DFT results

r²SCAN with the gap of HSE06, with independent particles gives ordered GeSb0.5As1.5 in Pbam, orthorhombic (gap: HSE06, wavelength: 365, period: 100, width: 30, height: 150) a film refractive index at 365 nm of 4.01 and a thin-film extinction coefficient (k) at λ = 365 nm of 2.12.